BiScO3/YScxIn1−xO3 (x = 0.75) heterostructure (substrate: BiScO3(001)) | a dielectric-dependent hybrid + spin-orbit coupling (remark: this method failed a lab check: barrier for electrons) | electron barrier from the first layer into the second 2.109 eV
InxGa1−xAs (x = 0.875)/GaAs1−xSbx (x = 0.375) heterostructure (substrate: InP(001)) | HSE06 + spin-orbit coupling | electron barrier from the first layer into the second 0.509 eV | hole barrier from the first layer into the second -0.241 eV | calculated first layer's gap 0.369 eV | calculated second layer's gap 0.637 eV
InxGa1−xAs (x = 0.875)/In0.6875Al0.0625Ga0.25As heterostructure (substrate: InP(001)) | HSE06 + spin-orbit coupling | electron barrier from the first layer into the second 0.144 eV | hole barrier from the first layer into the second 0.0863 eV | calculated first layer's gap 0.369 eV | calculated second layer's gap 0.600 eV
In0.375Al0.625As0.1875P0.8125/GaAs heterostructure (substrate: GaAs(001)) | HSE06 + spin-orbit coupling | electron barrier from the first layer into the second -0.124 eV | hole barrier from the first layer into the second -0.657 eV | calculated first layer's gap 2.08 eV | calculated second layer's gap 1.30 eV
β-(AlxGa1−x)2O3 (x = 0.125)/β-(AlxGa1−x)2O3 (x = 0.625) heterostructure (substrate: β-Ga2O3(010)) | a dielectric-dependent hybrid + spin-orbit coupling | electron barrier from the first layer into the second 1.02 eV | calculated first layer's gap 5.24 eV | calculated second layer's gap 6.37 eV
β-Al0.5In0.25Ga1.25O3/β-(AlxGa1−x)2O3 (x = 0.75) heterostructure (substrate: β-Al0.5Ga1.5O3(001)) | a dielectric-dependent hybrid + spin-orbit coupling | electron barrier from the first layer into the second 1.14 eV | calculated first layer's gap 5.24 eV | calculated second layer's gap 6.75 eV
InxAl1−xAs (x = 0.0625)/ZnS1−xSex (x = 0.625) heterostructure (substrate: GaAs(110)) | HSE06 + spin-orbit coupling (remark: this method failed a lab check: barrier for electrons) | electron barrier from the first layer into the second -0.210 eV
ZnxCd1−xSe (x = 0.4375)/ZnxMg1−xTe (x = 0.25) heterostructure (substrate: GaSb(001)) | HSE06 + spin-orbit coupling | electron barrier from the first layer into the second 1.45 eV | hole barrier from the first layer into the second -0.270 eV | calculated first layer's gap 1.51 eV | calculated second layer's gap 2.69 eV
In0.375Ga0.625P/AlAs0.875P0.125 on GaAs(001) | HSE06 + spin-orbit coupling | electron barrier from the first layer into the second -0.151 eV | hole barrier from the first layer into the second 0.174 eV | calculated first layer's gap 1.951 eV | calculated second layer's gap 1.974 eV
LaScO3/NaxAg1−xNbO3 (x = 0.5) heterostructure (substrate: KNbO3(001)) | a dielectric-dependent hybrid + spin-orbit coupling (remark: this method failed a lab check: barrier for electrons) | electron barrier from the first layer into the second -3.069 eV
β-Al0.75Ga1.25O3/β-AlIn0.5Ga0.5O3 on β-Ga2O3(001) | a dielectric-dependent hybrid + spin-orbit coupling | electron barrier from the first layer into the second -0.455 eV | calculated first layer's gap 5.714 eV | calculated second layer's gap 5.142 eV
In0.3125Al0.6875As0.4375Sb0.5625/Al0.625Ga0.375Sb on InAs(110) | HSE06 + spin-orbit coupling | electron barrier from the first layer into the second 0.253 eV | hole barrier from the first layer into the second -0.306 eV | calculated first layer's gap 1.28 eV | calculated second layer's gap 1.23 eV
Cd0.25Mg0.75S0.875Se0.125/ZnS1−xSex (x = 0.4375) heterostructure (substrate: GaAs(001)) | HSE06 + spin-orbit coupling | electron barrier from the first layer into the second 0.0168 eV | hole barrier from the first layer into the second -0.901 eV | calculated first layer's gap 3.50 eV | calculated second layer's gap 2.62 eV
KTaO3/Ba0.5Ca0.5TiO3 on SrTiO3(001) | a dielectric-dependent hybrid + spin-orbit coupling (remark: this method failed a lab check: barrier for electrons) | electron barrier from the first layer into the second -0.0281 eV
InSb/In0.8125Al0.0625Ga0.125Sb heterostructure (substrate: InSb(001)) | HSE06 + spin-orbit coupling | electron barrier from the first layer into the second -0.002 eV | hole barrier from the first layer into the second -0.020 eV | calculated first layer's gap 0.077 eV | calculated second layer's gap 0.055 eV
In0.375Ga0.625As0.875Sb0.125/In0.125Ga0.875As0.625Sb0.375 heterostructure (substrate: InP(001)) | HSE06 + spin-orbit coupling | electron barrier from the first layer into the second 0.258 eV | hole barrier from the first layer into the second -0.164 eV | calculated first layer's gap 0.502 eV | calculated second layer's gap 0.596 eV
AlAs1−xPx (x = 0.8125)/In0.3125Al0.625Ga0.0625As0.25P0.75 heterostructure (substrate: AlAs0.375P0.625(001)) | HSE06 + spin-orbit coupling | electron barrier from the first layer into the second 0.251 eV | hole barrier from the first layer into the second -0.362 eV | calculated first layer's gap 2.08 eV | calculated second layer's gap 1.97 eV
NaTa0.75Sb0.25O3/Sr0.5Pb0.5Ti0.75Ge0.25O3 on NaTa0.75Sb0.25O3(001) | a dielectric-dependent hybrid + spin-orbit coupling (remark: this method failed a lab check: barrier for electrons) | electron barrier from the first layer into the second -0.535 eV
GaAs1−xSbx (x = 0.875)/Al0.4375Ga0.5625As0.125Sb0.875 heterostructure (substrate: InP(001)) | HSE06 + spin-orbit coupling | electron barrier from the first layer into the second 0.123 eV | hole barrier from the first layer into the second 0.206 eV | calculated first layer's gap 0.659 eV | calculated second layer's gap 0.989 eV
Zn0.375Mg0.625S0.9375Te0.0625/HgxZn1−xS (x = 0.5625) heterostructure (substrate: ZnSe(001)) | HSE06 + spin-orbit coupling | electron barrier from the first layer into the second -1.554 eV | hole barrier from the first layer into the second -0.329 eV | calculated first layer's gap 3.283 eV | calculated second layer's gap 1.400 eV
InAs/Zn0.5Cd0.5Se0.5625Te0.4375 heterostructure (substrate: InAs(110)) | HSE06 + spin-orbit coupling (remark: this method failed a lab check: barrier for electrons) | electron barrier from the first layer into the second 0.690 eV
InxGa1−xP (x = 0.9375)/InxGa1−xP (x = 0.8125) heterostructure (substrate: InP(110)) | HSE06 + spin-orbit coupling | electron barrier from the first layer into the second -0.002 eV | hole barrier from the first layer into the second -0.039 eV | calculated first layer's gap 1.351 eV | calculated second layer's gap 1.310 eV
In0.1875Al0.25Ga0.5625As/Al0.375Ga0.625As0.625P0.375 heterostructure (substrate: GaAs(001)) | HSE06 + spin-orbit coupling | electron barrier from the first layer into the second 0.184 eV | hole barrier from the first layer into the second 0.266 eV | calculated first layer's gap 1.429 eV | calculated second layer's gap 1.879 eV
Cd0.375Mg0.625S0.1875Te0.8125/CdTe heterostructure (substrate: CdTe(001)) | HSE06 + spin-orbit coupling | electron barrier from the first layer into the second -0.339 eV | hole barrier from the first layer into the second -0.374 eV | calculated first layer's gap 1.979 eV | calculated second layer's gap 1.266 eV
InxGa1−xAs (x = 0.375)/InxAl1−xP (x = 0.6875) heterostructure (substrate: In0.25Ga0.75As(110)) | HSE06 + spin-orbit coupling | electron barrier from the first layer into the second 0.596 eV | hole barrier from the first layer into the second 0.686 eV | calculated first layer's gap 0.800 eV | calculated second layer's gap 2.08 eV
In0.5625Al0.4375As0.9375Sb0.0625/AlAs0.4375Sb0.5625 on InP(001) | HSE06 + spin-orbit coupling | electron barrier from the first layer into the second 0.512 eV | hole barrier from the first layer into the second -0.204 eV | calculated first layer's gap 1.171 eV | calculated second layer's gap 1.480 eV
AlxGa1−xAs (x = 0.0625)/MgS1−xSex (x = 0.1875) heterostructure (substrate: In0.5Al0.5P(110)) | HSE06 + spin-orbit coupling (remark: this method failed a lab check: barrier for electrons) | electron barrier from the first layer into the second 0.438 eV
YScO3/SrTiO3 heterostructure (substrate: KTaO3(001)) | a dielectric-dependent hybrid + spin-orbit coupling (remark: this method failed a lab check: barrier for electrons) | electron barrier from the first layer into the second -2.89 eV
Si1−xGex (x = 0.875)/Si1−xGex (x = 0.75) heterostructure (substrate: Si0.25Ge0.75(001)) | HSE06 + spin-orbit coupling | electron barrier from the first layer into the second -0.0576 eV | hole barrier from the first layer into the second 0.126 eV | calculated first layer's gap 0.856 eV | calculated second layer's gap 0.925 eV
Al0.375Ga0.625N/GaN on GaN(10−10) | HSE06 + spin-orbit coupling | electron barrier from the first layer into the second -0.364 eV | calculated first layer's gap 3.818 eV | calculated second layer's gap 3.222 eV
CdTe/Cd0.5625Mg0.4375Te on CdTe(001) | HSE06 + spin-orbit coupling | electron barrier from the first layer into the second 0.397 eV | hole barrier from the first layer into the second 0.277 eV | calculated first layer's gap 1.266 eV | calculated second layer's gap 1.941 eV
β-(InxGa1−x)2O3 (x = 0.125)/β-(AlxGa1−x)2O3 (x = 0.625) heterostructure (substrate: β-Ga2O3(010)) | a dielectric-dependent hybrid + spin-orbit coupling | electron barrier from the first layer into the second 1.49 eV | calculated first layer's gap 4.85 eV | calculated second layer's gap 6.37 eV